DFT results

TPSS run on In₃GaAl₂As₆ [Cm] finished: volume of the conventional unit cell = 625.1 Å³, number of atoms in the cell = 24